Calculated properties

Q: What does r2SCAN meta-GGA give for FeSc$_7$Cl$_{12}$ in R$\bar{3}$, no. 148?
A: The hole mass (in the ab plane) is 3.8 m_e and the hole mass (along c) is 2.4 m_e.

Q: What does r2SCAN meta-GGA give for ordered Rb$_{0.25}$Li$_{0.75}$NO$_3$ in R32, no. 155?
A: The hole mass (in the ab plane) is 20 m_e.

Task: estimate the r2SCAN+rVV10 result for Mg(HSeO$_3$)$_2$·4H$_2$O in C2/c, no. 15.
Answer: hole mass (along b) 31 m_e, hole mass (at 10° from c) 36 m_e and hole mass (at 10° from the normal to the bc plane) 49 m_e

Task: estimate the r2SCAN+rVV10 result for NaAs$_4$O$_6$At in P6/mmm, no. 191.
Answer: hole mass (in the ab plane) 0.63 m_e and hole mass (along c) 2.3 m_e

Q: What does r2SCAN meta-GGA give for CsPmMo$_2$O$_8$ in P$\bar{3}$m1, no. 164?
A: The hole mass (in the ab plane) is 5.2 m_e and the hole mass (along c) is 5.3 m_e.

Q: What does r2SCAN+U give for Na$_2$NiCl$_2$F$_2$ in C2/m, no. 12?
A: The hole mass (along b) is 0.55 m_e, the hole mass (at 7° from [10−1]) is 6.1 m_e and the hole mass (at 28° from the normal to the ab plane) is 12 m_e.

Q: What does r2SCAN meta-GGA give for Cu$_2$SiS$_3$ in Cmc2$_1$, no. 36?
A: The hole mass (along a) is 0.63 m_e, the hole mass (along b) is 0.89 m_e and the hole mass (along c) is 1.2 m_e.

Q: What does r2SCAN meta-GGA give for K$_4$Ru$_2$OF$_{10}$ in I4/mmm, no. 139?
A: The hole mass (in the ab plane) is 8.9 m_e.

Task: estimate the r2SCAN meta-GGA result for PbReO$_4$I in Pmn2$_1$, no. 31.
Answer: hole mass (along a) 0.30 m_e and hole mass (along c) 1.3 m_e

Task: estimate the r2SCAN+U result for FeTaO$_4$ in Cmm2, no. 35.
Answer: hole mass (along a) 0.57 m_e, hole mass (along c) 7.0 m_e and hole mass (along b) 13 m_e

Task: estimate the r2SCAN meta-GGA result for LiAg$_2$PuO$_4$ in P2/m, no. 10.
Answer: hole mass (along b) 1.6 m_e, hole mass (along a) 5.3 m_e and hole mass (normal to the ab plane) 17 m_e

Task: estimate the r2SCAN+U result for MgMn2(PO4)2 in P1.
Answer: hole mass (at 10° from the normal to the ac plane) 7.0 m_e, hole mass (at 18° from the normal to the ab plane) 12 m_e and hole mass (at 18° from a) 15 m_e

Q: What does r2SCAN+rVV10 give for CsLaGeS$_4$ in P2$_1$/m, no. 11?
A: The hole mass (along b) is 0.31 m_e, the hole mass (along a) is 3.7 m_e and the hole mass (normal to the ab plane) is 47 m_e.

Q: What does r2SCAN+U+rVV10 give for Cs2MoBr5Cl in Fmm2?
A: The hole mass (along b) is 1.8 m_e, the hole mass (along a) is 2.6 m_e and the hole mass (along c) is 12 m_e.

Q: What does r2SCAN+rVV10 give for CsAgBaBr$_4$ in P2$_1$/m, no. 11?
A: The hole mass (along b) is 0.57 m_e, the hole mass (at 2° from the normal to the bc plane) is 12 m_e and the hole mass (at 2° from c) is 23 m_e.

Q: What does r2SCAN meta-GGA give for BaCu$_2$S$_2$ in I4$_1$/amd, no. 141?
A: The hole mass (in the ab plane) is 0.78 m_e and the hole mass (along c) is 13 m_e.